Calculated properties

Within DD-RSH-CAM, S vacancy in MgGa2Se2S2 (space group R-3m) (remark: further charges may be stable) is found to have an ε(0/2+) − Ev of 1.33 eV and an Ec − ε(0/2+) of 1.65 eV.
Within r²SCAN, half-Heusler SnAuY (for T = 600 K) is found to have a frequency at which the normalised accumulated lattice thermal conductivity for 100 nm crystallites reaches 50% of 51 cm-1 and a frequency at which the normalised accumulated lattice thermal conductivity for 100 nm crystallites reaches 90% of 122 cm-1.
ordered CdSn0.5Si0.5As2 (space group I-4, no. 82) was studied in HSE06 + SOC, where its S (undoped, 600 K) equals -547 μV/K and its S (undoped, 900 K) equals -355 μV/K.
Within r²SCAN, Al5Mn2 (space group C2/m, no. 12) is found to have an electric field gradient Vzz at Mn of -1.03 ×10²¹ V/m², an electric field gradient asymmetry η at the manganese nucleus of 0.16, a magnitude of e²qQ/h at the Mn site of 8.21 MHz and a highest ν_NQR(Mn) of 2.45 MHz.
TiSr6O8 (space group Fm-3m, no. 225) was studied in r²SCAN, where its rate of change of band-gap energy with temperature at 300 K equals -1.10 meV/K, its zero-point motion correction to the bandgap equals -619 meV, its total bandgap shift (zero-point + thermal) at 300 K equals -780 meV, its ΔEg (0 K → 300 K) equals -161 meV and its average electronic dielectric constant equals 3.60.
In3Pd2Y3 (space group P-62m, no. 189) (-0.8% biaxial strain parallel to (0001)) was studied in PBEsol, where its mean atomic volume equals 22.5 A^3/atom.
Sn4CoLa2 (space group Amm2, no. 38) was studied in r²SCAN, where its absolute local spin moment on Co including SOC equals 1.32 μ_B.
Within r²SCAN, Hg7Rb2 (space group P-3m1, no. 164) is found to have a ħω_p (intraband, unscreened) of 3.51 eV, a lowest principal unscreened plasma frequency of 3.44 eV, a ħω of the lowest plasmon of 6.54 eV, a fraction of incident sunlight absorbed by an opaque specimen of 50 %, a visible light transmittance of a 10 nm film of 42 % and a spectral extent of optical hyperbolicity of 0.00 eV.
IrRuCoW (space group Pmmm, no. 47) was studied in r²SCAN, where its density of states at the Fermi level equals 0.48 per eV per atom.
Within PET-OMat-S (machine-learned potential), CoFeSrSi2 (space group I-4m2, no. 119) (+0.75% biaxial strain parallel to (001)) is found to have an E(ε) − E(0) of 1.238 meV/atom and an avg. in-plane stress (+ = tension) of 1.560 GPa.
MoSrON2 (space group P21/c, no. 14) was studied in r²SCAN, where its conduction-band effective mass equals 0.90 m0.
Within r²SCAN, the (10-14) surface of PbY4Ti3O14 (space group R-3m) is found to have a surface energy σ of 1.23 J/m².
Within r²SCAN+rVV10, α-Po (110) covered by β-MoTe2 (001) is found to have an interfacial work of separation of 0.36 J/m², a d_min (film–substrate) of 3.12 Å and a contact potential across the interface of 0.20 eV.
Gd5La3O12 (1 0 1) (space group I212121, no. 24) (GdO termination above O and Gd2O2 and, on the other side, O termination above GdO, La2O2, GdO, O and LaO2) was studied in r²SCAN, where its surface energy γ̄ (mean of top and bottom surfaces) equals 1.11 J/m², its energy of occupied surface states above the valence band maximum equals 0.29 eV, its surface LUMO depth below the bulk conduction band minimum equals 0.55 eV and its average of the principal surface stresses (mean of both faces, tension positive) equals 0.2 N/m.
Within r²SCAN+rVV10, amorphous As31Ag11S58 (remark: a learned potential made the glass) is found to have a vibrational specific heat (harmonic, T = 100 K) of 0.272 kJ/(kg K), a vibrational specific heat (harmonic, T = 150 K) of 0.344 kJ/(kg K), a vibrational specific heat (harmonic, T = 200 K) of 0.385 kJ/(kg K), a vibrational specific heat (harmonic, T = 250 K) of 0.409 kJ/(kg K), a vibrational specific heat (harmonic, T = 300 K) of 0.424 kJ/(kg K) and a vibrational specific heat (harmonic, T = 400 K) of 0.441 kJ/(kg K).
MnSrN2 (space group P21/c, no. 14) was studied in r²SCAN, where its formation energy from the elements equals -0.81 eV per atom.
Hole-type charge carriers in Cs6OCl4 (space group R-3c, no. 167) was studied in HSE06 + SOC (remark: The holes are so heavy that they may hop rather than move in bands, which the calculation assumes), where its Seebeck coefficient α for a doping density of 1e+18/cm³ at 900 K equals 820 μV/K, its Seebeck coefficient α for a doping density of 1e+19/cm³ at 900 K equals 622 μV/K, its Seebeck coefficient α for a doping density of 1e+20/cm³ at 900 K equals 423 μV/K and its Seebeck coefficient α for a doping density of 1e+21/cm³ at 900 K equals 219 μV/K.
Within r²SCAN, ordered Sr0.5Ca0.5Au2In (space group R-3m, no. 166) is found to have a CIE 1976 lightness of 86, a color coordinate a* of -3, a CIELAB yellow-blue coordinate b* of 14 and a metric chroma C*ab of 14.
WC-type RuB (+1.2% biaxial strain parallel to (11-20)) was studied in PET-OMAD-S (machine-learned potential), where its mean atomic volume equals 10.1 A^3/atom.
Np3PaCs4S12 (space group Im-3m, no. 229) was studied in r²SCAN+rVV10, where its mean Cs Bader volume equals 34.6 Å³, its mean Pa Bader volume equals 18.6 Å³, its mean Np Bader volume equals 18.3 Å³ and its mean S Bader volume equals 30.0 Å³.
LiBeBO3 (space group P21/c) was studied in PBE0, where its static dielectric constant equals 8.2.
CuMg11Y (space group C2/m, no. 12) was studied in r²SCAN, where its ε′(633 nm) equals -20 and its imaginary part of the dielectric function at 633 nm equals 24.
Zn6MnZr2 (space group P-3m1, no. 164) was studied in r²SCAN, where its mean atomic volume equals 16.0 A^3/atom.
The (102) surface of ScMnAsO (space group P4/nmm) (ending in MnO over As, from the bulk band edges) was studied in HSE06, where its surface ionization potential (IP) equals 4.70 eV.
Ni3Co3Ti2 (space group Pmmm, no. 47) was studied in r²SCAN (remark: metallic, and in good metals electrons carry most of the heat), where its B/G equals 1.82, its longitudinal sound velocity equals 6.52 km s⁻¹, its shear wave velocity equals 3.67 km s⁻¹, its average speed of sound equals 4.08 km s⁻¹, its Debye temperature equals 540 K and its amorphous limit of the lattice thermal conductivity equals 1.5 W m-1 K-1.
ThCuKS3 (space group Cmcm, no. 63) was studied in r²SCAN, where its G equals 17.3 GPa, its elastic modulus (E) equals 44.7 GPa, its Poisson ratio equals 0.29, its mass per unit volume equals 4.75 g/cm3, its bulk modulus equals 30.2 GPa and its universal anisotropy index A^U equals 6.9.
Within r²SCAN+rVV10, LiFr2As (space group Cmcm, no. 63) is found to have an E above hull of 0.0 meV/atom, a mass per unit volume of 5.72 g/cm3 and an energy of formation including the spin-orbit interaction of -0.550 eV per atom.
Within r²SCAN and r²SCAN+rVV10, BaBi2O4 (space group R-3m) is found to have an ωLO,max of 691 cm-1.
Fe3GaN (space group R-3m) was studied in r²SCAN + SOC, where its iron orbital moment m_orb for S ∥ c equals 0.051 μ_B and its orbital moment of Fe for a-axis magnetisation equals 0.044 μ_B.
YLu3Zr2P6 (space group Amm2) (+1.5% biaxial strain in the (010) plane) was studied in PBEsol, where its lowest ω_opt(Γ) (< 0 if imaginary) equals 78.17 cm-1.
MgPdAs (space group P4/nmm) was studied in r²SCAN, where its formation energy from the elements equals -0.58 eV per atom.
NpNa2Cs3Cl9 (space group P-3m1, no. 164) was studied in r²SCAN+rVV10, where its magnetic moment per atom equals 0.20 μB/atom.